{"compound": "AgSbTe2 (silver antimony telluride)", "space_group": "R-3m, #166", "method": "PBEsol", "cell volume (hexagonal axes, Z = 3) [Å³]": 323.3}
{"compound": "GaAlO3", "space_group": "Cm, #8", "method": "r²SCAN", "cell volume (10 atoms) [Å³]": 131.3}